- CoFe3Zr2 (No. 166): r2SCAN+SOC μ₀M_spin 0.92 T